Calculated properties

Within r2SCAN+rVV10, orthorhombic BeGeBr4 in No. 63 is found to have a volume of 29 Å³ per atom.
Within MS-B86bl, rhombohedral ThOsH6 in No. 166 (biaxial ε∥ = +3%, (10-10) plane) is found to have a volume of 9 Å³ per atom.
Within r2SCAN meta-GGA, tetragonal ScAg2Au in No. 119 is found to have a volume of 18 Å³ per atom.
Within HSE06 hybrid DFT, tetragonal Hf3Si2 in No. 127 (biaxial ε∥ = +0.5%, (001) plane) is found to have a volume of 18 Å³ per atom.
Within DFT (PBEsol), hexagonal Sc3SnN2 in No. 194 is found to have a volume of 15 Å³ per atom.
Within r2SCAN+U, cubic Sr2FeAmO6 in No. 225 is found to have a volume of 14 Å³ per atom.
Within r2SCAN meta-GGA, V2Ni in I4/mmm is found to have a volume of 13 Å³ per atom.
orthorhombic Sr3YS4 in No. 65 was studied in r2SCAN+rVV10, where its volume equals 25 Å³ per atom.